{"formula": "Sr2Cu2Cl7", "sg": "C2/m", "xc": "r2SCAN+rVV10", "average electron effective mass [m_e]": 3.00}